Calculations on tetragonal platinum(II) oxide (PtO) with PET-OMAD-S (machine-learned potential) yield an entropy at 298.15 K of 44.26 J/(mol K).
Calculations on strontium oxide (SrO) (space group P6₃/mmc, no. 194) (started as P63/mmc) with DFT (LDA) yield an entropy at 298.15 K of 52.32 J/(mol K). Measurements on SrO (Fm-3m) find a standard entropy of 53.58 J/(mol K) (298.15 K).
Calculations on MgLuNO (space group P4/mmm) with DFT-PBEsol yield an entropy at 298.15 K of 87.04 J/(mol K).
Calculations on TiSi2C3 (space group P3m1) with DFT-r2SCAN yield an entropy at 298.15 K of 64.38 J/(mol K).
With DFT-PBEsol, we obtain for CaO (space group P63/mmc) an entropy at 298.15 K of 41.00 J/(mol K). Experiment gives CaO (Fm-3m) a standard entropy of 39.75 J/(mol K).
Calculations on SnTe3 (space group P4/mmm) with DFT-PBEsol yield an entropy at 298.15 K of 201.28 J/(mol K).
Calculations on CaAl2As2 (space group R-3m) with DFT-PBEsol yield an entropy at 298.15 K of 149.55 J/(mol K).
With DFT-PBEsol, we obtain for NiAs-type RhBi (space group P63/mmc) an entropy at 298.15 K of 86.48 J/(mol K).